Sn2SbAs (P4/mmm) was studied in AM05 (remark: doubtful), where its DOS within ~0.4 eV of E<sub>F</sub> equals 0.402 states/eV per atom.
PdNiGeSi (Pm) was studied in vdW-DF-C09, where its DOS within ~0.4 eV of E<sub>F</sub> equals 0.277 states/eV per atom.
Within BLYP, V3IrO8 (P2/m) is found to have a DOS within ~0.4 eV of E<sub>F</sub> of 0.522 states/eV per atom, an electron spin polarization in an energy window around E<sub>F</sub> of 61.64 % and a highest spin moment of any atom of 0.859 μB.
A Sb-for-Si substitution (next to 4 Ge) in Ge<sub>3</sub>Si<sub>2</sub>C (P3m1) (1/8 substitution) was studied in GGA-PBEsol, where its DOS within ~0.4 eV of E<sub>F</sub> equals 0.161 states/eV per atom.
Within r²SCAN, a neutral Al vacancy in B2 NiAl (Pm-3m) (32-atom cell) is found to have a DOS within ~0.4 eV of E<sub>F</sub> of 0.461 states/eV per atom.
rhodium was studied in GGA-PBE, where its DOS within ~0.4 eV of E<sub>F</sub> equals 1.480 states/eV per atom.
Within GFN1-xTB (tight binding), a neutral C vacancy (site 2 of 3) in Si<sub>5</sub>C<sub>3</sub> (Pm) (cell size N<sub>atoms</sub> = 32) is found to have a DOS within ~0.4 eV of E<sub>F</sub> of 0.099 states/eV per atom.
Within r²SCAN, Ta<sub>3</sub>Nb<sub>2</sub>VN<sub>6</sub> (P3) (+1.2% isotropic strain within the (0001) plane) is found to have a DOS within ~0.4 eV of E<sub>F</sub> of 0.139 states/eV per atom, an energy relative to the unstrained structure of 6.664 meV per atom and an average in-plane stress (tensile positive) of 7.902 GPa.
Within GGA-PBEsol, ordered Hf<sub>0.5</sub>Zr<sub>0.5</sub>C (P4/mmm) is found to have a DOS within ~0.4 eV of E<sub>F</sub> of 0.152 states/eV per atom, a modulus of rigidity (Hill average) of 181.2 GPa, a modulus of elasticity (Hill average) of 436.3 GPa, a Γ-point frequency of the computational cell's topmost phonon branch of 565.8 cm-1, an E<sub>mix</sub> (ref. ZrC and HfC, both Fm-3m) of 4.549 meV per atom and a Voigt-Reuss-Hill Poisson ratio ν<sub>VRH</sub> of 0.204.
Within GGA-PBEsol, Ta<sub>2</sub>Nb<sub>5</sub>VN<sub>8</sub> (P3m1) (at a pressure of 12 GPa) is found to have a DOS within ~0.4 eV of E<sub>F</sub> of 0.369 states/eV per atom.
iridium was studied in WC, where its DOS within ~0.4 eV of E<sub>F</sub> equals 0.936 states/eV per atom.
LuTiH<sub>4</sub> (P4/mmm) was studied in r²SCAN, where its DOS within ~0.4 eV of E<sub>F</sub> equals 0.256 states/eV per atom.